Computed values

When Sc13Mg3 (Amm2) is calculated with DFT (r2SCAN), the magnetization is 0.22 T and the electron spin polarisation at εF is -13 %. We ran DFT (r2SCAN) on Sc3Ir2In (P4/mmm) and found that its hyperbolic bandwidth is 0.00 eV and its average interband ε₂ between 800 and 2500 nm is 34. We ran DFT-PBEsol on Be2HgZnSe4 (Cm) (+3.6% shear strain between [100] and [010]) and found that its lowest Γ-point phonon frequency excluding acoustic modes (imaginary reported as negative) is 27.70 cm⁻¹. When Ag on Zn's site next to S on O's site in wurtzite ZnO (P63mc) is calculated with hybrid DFT (HSE06) (remark: Ag_Zn–S_O(+5) can rearrange into a lower defect; Ag_Zn–S_O(+5) has rearranged away from the named sites; the host may rearrange around Ag_Zn–S_O(+5); Ag_Zn–S_O(+5) may not be converged), the (5+/3+) defect level above the top of the valence band is 0.71 eV and the (5+/3+) defect level below the bottom of the conduction band is 1.82 eV. When NbMoCo (Fddd) is calculated with DFT (r2SCAN), the average interband ε₂ between 800 and 2500 nm is 64. We ran r²SCAN+rVV10 on CaLaCuTeSe2 (Cmcm) and found that its calculated energy gap is 1.17 eV. We ran r²SCAN+U on CaLa2VO6 (R-3) and found that its total magnetic moment per atom is 0.10 μ_B/atom. We ran hybrid DFT (HSE06) on Li3PaPu3S8 (R-3m) and found that its calculated energy gap is 1.18 eV. When Sc2ZnAl2 (C2/m) is calculated with DFT (r2SCAN), the single-crystal elastic constant C11 is 163 GPa, the single-crystal elastic constant C12 is 50.1 GPa, the single-crystal elastic constant C13 is 33.5 GPa, the single-crystal elastic constant C22 is 145 GPa, the single-crystal elastic constant C23 is 63.9 GPa and the single-crystal elastic constant C33 is 135 GPa. When CaRh2P2 (I4/mmm) is calculated with DFT (r2SCAN), the Drude plasma frequency is 3.0 eV, the RMS Fermi speed is 0.29 ×10⁶ m/s, the N(EF) for both spins is 0.61 per eV per atom, the electron–phonon mass-enhancement parameter λ is 0.57, the transport electron-phonon coupling constant is 0.53 and the phonon energy at which the cumulative transport electron-phonon coupling reaches half its total is 24 meV. When a bilayer with phosphorene on top of PdSe2 is calculated with r²SCAN+rVV10, the interlayer binding energy is 17.34 meV/Å^2, the interlayer separation is 3.317 Å and the interface dipole energy is -0.027 eV. When Ta3C2N (P6_3/mmc) is calculated with DFT (r2SCAN), the total magnetic moment per atom is 0.00 μ_B/atom. When Mg3HgBr8 (R-3m) is calculated with r²SCAN + SOC, the r2SCAN Eg w/ SOC is 2.14 eV. When LiNbAs2O7 (P1) is calculated with DFT (r2SCAN), the energy separation ΔE to the next valence band is 0.62 eV. We ran HSE06 + SOC on CB electrons in MoN2 (P6_3/mmc) and found that its thermoelectric power (TEP) at 600 K with doping of 1e+18 per cubic centimetre is -725 μV/K, its thermoelectric power (TEP) at 600 K with doping of 1e+19 per cubic centimetre is -527 μV/K, its thermoelectric power (TEP) at 600 K with doping of 1e+20 per cubic centimetre is -329 μV/K and its thermoelectric power (TEP) at 600 K with doping of 1e+21 per cubic centimetre is -141 μV/K. We ran r²SCAN+rVV10 on Zr3VS8 (R-3m) and found that its K is 28.5 GPa. When ZrSnSe4 (Pmn21) is calculated with hybrid DFT (HSE06), the calculated energy gap is 0.13 eV. When In4GeSb2Te (I-42m) is calculated with r²SCAN+rVV10 (remark: may be too low, without LO-TO splitting), the high-frequency edge of the phonon DOS is 236 cm⁻¹. When Ba2LaGaSe5 (P-1) is calculated with r²SCAN and r²SCAN+rVV10, the ε(0) is 12.5. We ran r²SCAN+rVV10 shifted to the HSE06 gap on Ga2S3 (I4_1md) and found that its no(589 nm) is 2.30 and its index of refraction for c-polarized light (589 nm) is 2.31. When a two-dimensional (2D) nanosheet of Ga2TeS (P-3m1) (2 layers) is calculated with r²SCAN+D3(BJ), the cleavage energy Ecl is 0.26 J/m2. When Ca2AtBr3 (R-3m) is calculated with r²SCAN shifted to the HSE06 gap + SOC, the direct absorption edge (α = 1 μm⁻¹) is 4.22 eV, the calculated absorption onset relative to the band gap is 0.16 eV, the direct absorption edge (α = 10 μm⁻¹) is 4.84 eV, the α_direct at λ = 589 nm is 0.00 per μm and the ideal PCE at 0.5 μm absorber thickness (direct transitions only) is 0.0 %. Experimentally, ScVO4 (I41/amd) has a density of 3600 kg/m³. When scheelite-type ScVO4 (I4_1/a) is calculated with DFT (r2SCAN), the mass density is 4.25 g/cm3, the energy relative to the most stable decomposition products is 24 meV atom⁻¹ and the energy of cohesion is 6.46 eV per atom. When the point defect Zr(La) in pyrochlore La2Hf2O7 (Fd-3m) is calculated with r²SCAN with HSE06 band edges, the ZPL for capture of a valence-band hole (initial charge state 0) is 4.86 eV, the average phonon energy for hole capture in charge state 0 is 53 meV and the Eem (radiative h⁺ capture, initial charge 0) is 4.01 eV.